Simulation summary

SnIrS4 [P2/m, #10] was studied in rVV10, where its cell volume (6 atoms) equals 121.3 Å³ and its volume per atom equals 20.22 Å³.
Within PET-OMat-S (machine-learned potential), Pt3Fe [C2/m] (remark: not the ground state) is found to have a cell volume of 115.7 Å³, a number of formula units Z of 2 and a volume per atom of 14.46 Å³.
Sb2SSe2 [P-3m1, #164] was studied in LDA, where its cell volume (Z = 1) equals 128.0 Å³ and its volume per atom equals 25.60 Å³.
RbAgTe [P-6m2] was studied in HSE06, where its cell volume equals 106.2 Å³, its number of formula units Z equals 1 and its volume per atom equals 35.40 Å³.
Fe4CoAl [P4/mmm] was studied in r2SCAN, where its cell volume (6 atoms) equals 71.28 Å³.
Within PW91, TeMoO6 [P4mm] is found to have a cell volume of 110.8 Å³ and a number of atoms in the cell of 8.
TiNbSi2 [Immm] was studied in PET-OMat-S (machine-learned potential), where its cell volume equals 123.0 Å³ and its number of formula units Z equals 2.
CdMgSe2 [P-6m2, #187] was studied in PET-MAD-S 1.6 (machine-learned potential), where its cell volume equals 104.6 Å³, its number of formula units Z equals 1 and its volume per atom equals 26.14 Å³.
Within r2SCAN+U, TiGaO3 [P2_1/m, #11] is found to have a cell volume (Z = 4) of 303.4 Å³.
Ti2HfC2 [C2/m, #12] was studied in r2SCAN, where its cell volume equals 262.0 Å³ and its number of formula units Z equals 4.
Si5C3 [P-43m, #215] was studied in PET-OMAD-S (machine-learned potential), where its cell volume (8 atoms) equals 100.1 Å³ and its volume per atom equals 12.51 Å³.
SnAs4Se7 [P-3m1, #164] was studied in r2SCAN+rVV10, where its cell volume (Z = 1) equals 283.2 Å³.
Within SevenNet-0 (machine-learned potential), NbW2Mo [P2/m] is found to have a cell volume of 66.33 Å³ and a number of formula units Z of 1.
PbGe2Si3N8 [Pm, #6] was studied in PBEsol, where its cell volume (14 atoms) equals 169.5 Å³.
Sn5ZnS3Se3 [R3] was studied in PBEsol, where its cell volume (hexagonal axes) equals 1064 Å³, its number of formula units Z equals 3 and its volume per atom equals 29.54 Å³.
Within WC, PtCaGeSi2 [Fmm2, #42] is found to have a cell volume (Z = 4) of 368.2 Å³ and a volume per atom of 18.41 Å³.